Hf2ZrTa3Fe6 [#65] by PBEsol+DMFT => electronic heat capacity coefficient γ 71.68 mJ/(mol K²)
TaCr5 [#65] by PBEsol+DMFT => electronic heat capacity coefficient γ 10.044 mJ/(mol K²)
(1 1 0)-oriented NbPdZn2 surface [#123], 4.1 Å slab by PBEsol+DMFT => electronic heat capacity coefficient γ 11.048 mJ/(mol K²)
PdP2 [#15] by r2SCAN => lowest optical phonon at the zone centre (negative if imaginary) 122.4 cm⁻¹, mean linear thermal expansion coefficient at 300 K 5.206 10⁻⁶/K, mean Grüneisen parameter at 300 K 0.819, heat capacity at constant pressure at 300 K 63.27 J/(mol K), entropy at 298.15 K 68.25 J/(mol K)
Sc5Ni4In [#123] by r2SCAN => energy above hull 13 meV/atom, cohesive energy 4.60 eV/atom, states at Fermi level 0.64 per eV per atom, unenhanced Sommerfeld coefficient 15.2 mJ/(mol K²), density 5.63 g/cm³
non-crystalline Ga14Sn13.2Zn12.8O60.1 by r2SCAN+rVV10 (remark: a learned potential made the glass) => vibrational entropy at 300 K 2.48 k_B per atom, zero-point energy 66.6 meV/atom
Zn3Te2Se [#9] by r2SCAN+rVV10 => vibrational entropy (50 K) 35.4 J/(mol K), vibrational entropy (100 K) 92.4 J/(mol K), vibrational entropy (200 K) 178.2 J/(mol K), vibrational entropy (298 K) 234.6 J/(mol K), vibrational entropy (600 K) 336.6 J/(mol K), vibrational entropy (1000 K) 412.8 J/(mol K)
Ti6O [#162] by r2SCAN => energy above hull 12 meV/atom, cohesive energy 5.30 eV/atom, states at Fermi level 0.62 per eV per atom, unenhanced Sommerfeld coefficient 10.29 mJ/(mol K²), density 4.72 g/cm³
Sr4As3 [#220] by r2SCAN+rVV10 => energy above hull 44 meV/atom, cohesive energy 3.74 eV/atom, states at Fermi level 0.89 per eV per atom, unenhanced Sommerfeld coefficient 14.63 mJ/(mol K²), density 4.58 g/cm³
Gd3WO6Cl3 [#176] by r2SCAN => vibrational entropy (50 K) 29 J/(mol K), vibrational entropy (100 K) 98 J/(mol K), vibrational entropy (200 K) 225 J/(mol K), vibrational entropy (298 K) 322 J/(mol K), vibrational entropy (600 K) 525 J/(mol K), vibrational entropy (1000 K) 684 J/(mol K)
Hf3MnFe2 [#123] by r2SCAN => energy above hull 86 meV/atom, cohesive energy 5.36 eV/atom, states at Fermi level 0.67 per eV per atom, unenhanced Sommerfeld coefficient 9.42 mJ/(mol K²), density 12.12 g/cm³, formation energy with spin-orbit coupling -0.102 eV/atom
TiFeGe [I4/mmm] by r2SCAN => energy above hull 11 meV/atom, cohesive energy 4.91 eV/atom, states at Fermi level 0.55 per eV per atom, unenhanced Sommerfeld coefficient 3.87 mJ/(mol K²), density 6.72 g/cm³
Sr6TaO8 [Fm-3m] by r2SCAN => vibrational entropy (50 K) 40 J/(mol K), vibrational entropy (100 K) 128 J/(mol K), vibrational entropy (200 K) 290 J/(mol K), vibrational entropy (298 K) 411 J/(mol K), vibrational entropy (600 K) 654 J/(mol K), vibrational entropy (1000 K) 840 J/(mol K)
K2NiCl4 [#123] by PBEsol => entropy at 298.15 K 261.66 J/(mol K)
La3IrGe3 [#12] by r2SCAN => energy above hull 30 meV/atom, cohesive energy 5.29 eV/atom, states at Fermi level 0.64 per eV per atom, unenhanced Sommerfeld coefficient 10.57 mJ/(mol K²), density 7.92 g/cm³, formation energy with spin-orbit coupling -0.924 eV/atom
Hf4Au2CN [#164] by r2SCAN => energy above hull 98 meV/atom, cohesive energy 6.57 eV/atom, states at Fermi level 0.57 per eV per atom, unenhanced Sommerfeld coefficient 10.72 mJ/(mol K²), density 14.61 g/cm³, formation energy with spin-orbit coupling -0.994 eV/atom
YCuGa [C2/m] by r2SCAN => energy above hull 23 meV/atom, cohesive energy 4.18 eV/atom, states at Fermi level 0.46 per eV per atom, unenhanced Sommerfeld coefficient 3.27 mJ/(mol K²), density 6.53 g/cm³
YIn2 [#141] by r2SCAN => energy above hull 26 meV/atom, cohesive energy 3.54 eV/atom, states at Fermi level 0.58 per eV per atom, unenhanced Sommerfeld coefficient 4.08 mJ/(mol K²), density 6.94 g/cm³
Sm3Ru2Ge4 [#12] by r2SCAN => energy above hull 19 meV/atom, states at Fermi level 0.43 per eV per atom, unenhanced Sommerfeld coefficient 9.09 mJ/(mol K²), density 8.45 g/cm³
chalcopyrite LiAlTe2 by a learned potential, harmonic, at constant volume, on a structure that the potential relaxed and DFT didn't => harmonic heat capacity at 298 K by a learned potential 90.0 J/(mol K)
non-crystalline Hf33Zr3.5Sc2.3O30.6N30.6 by r2SCAN+rVV10 (remark: a learned potential made the glass) => vibrational entropy at 300 K 2.48 k_B per atom, zero-point energy 67.6 meV/atom
LaY3Mn4Si4 [P4mm] by r2SCAN => energy above hull 12 meV/atom, cohesive energy 4.64 eV/atom, states at Fermi level 0.42 per eV per atom, unenhanced Sommerfeld coefficient 11.9 mJ/(mol K²), density 5.09 g/cm³
La7Y [#225] by r2SCAN => energy above hull 16 meV/atom, cohesive energy 3.94 eV/atom, states at Fermi level 1.64 per eV per atom, unenhanced Sommerfeld coefficient 31.04 mJ/(mol K²), density 6.02 g/cm³
Ti2FeIr2CuGa2 [#115], (001)-plane biaxial strain: -1% by PBEsol+DMFT => electronic heat capacity coefficient γ 19.976 mJ/(mol K²)
stannite-type Cu2HgSiTe4 by r2SCAN => mean linear thermal expansion coefficient at 300 K 9.953 10⁻⁶/K, mean Grüneisen parameter at 300 K 1.142, heat capacity at constant pressure at 300 K 192.40 J/(mol K), entropy at 298.15 K 335.52 J/(mol K)
LiNiO2 [C2/m] by r2SCAN+U => isochoric heat capacity (50 K) 3.6 J/(mol K), isochoric heat capacity (100 K) 20.4 J/(mol K), isochoric heat capacity (200 K) 56.0 J/(mol K), isochoric heat capacity (298 K) 74.8 J/(mol K), isochoric heat capacity (600 K) 92.4 J/(mol K), isochoric heat capacity (1000 K) 96.8 J/(mol K)
dmitryivanovite (CaAl2O4) by r2SCAN => isochoric heat capacity (50 K) 14.0 J/(mol K), isochoric heat capacity (100 K) 44.8 J/(mol K), isochoric heat capacity (200 K) 90.3 J/(mol K), isochoric heat capacity (298 K) 119.7 J/(mol K), isochoric heat capacity (600 K) 155.4 J/(mol K), isochoric heat capacity (1000 K) 167.3 J/(mol K); vs experiment: heat capacity 120.8 J/(mol K) (298.15 K)
antifluorite Na2Se by r2SCAN+rVV10 => vibrational entropy (50 K) 11.1 J/(mol K), vibrational entropy (100 K) 37.8 J/(mol K), vibrational entropy (200 K) 80.1 J/(mol K), vibrational entropy (298 K) 108.0 J/(mol K), vibrational entropy (600 K) 159.0 J/(mol K), vibrational entropy (1000 K) 197.1 J/(mol K)
non-crystalline Si21.4Al9.6B4.6O64.3 by r2SCAN+rVV10 (remark: a learned potential made the glass) => vibrational entropy at 300 K 1.70 k_B per atom, zero-point energy 104 meV/atom
WMoSi2 [#11] by PBEsol+DMFT => electronic heat capacity coefficient γ 1.096 mJ/(mol K²)
Ti2IrPtGe2 [P-4m2] by PET-OMAD-S (machine-learned potential) => mean linear thermal expansion coefficient at 300 K 7.689 10⁻⁶/K, mean Grüneisen parameter at 300 K 1.549, heat capacity at constant pressure at 300 K 141.66 J/(mol K), entropy at 298.15 K 194.88 J/(mol K)
Y2FeRuO7 [#74] by r2SCAN+U => vibrational entropy (50 K) 12 J/(mol K), vibrational entropy (100 K) 50 J/(mol K), vibrational entropy (200 K) 138 J/(mol K), vibrational entropy (298 K) 214 J/(mol K), vibrational entropy (600 K) 381 J/(mol K), vibrational entropy (1000 K) 515 J/(mol K)